Simulation summary

triclinic ZrBe₈Sn₇As₁₂P₄ (space group P1, triclinic), (100) surface plane by r2SCAN meta-GGA (remark: may be polar) => γ_surf 0.9 J/m2
rhombohedral Ca₃Mg₇Zn₂ (space group R-3m, rhombohedral), gold-on-zinc substitution, sublattice concentration 1/8 by HSE06 hybrid DFT => density of states within about 0.4 eV of the Fermi energy 0.489 states/eV per atom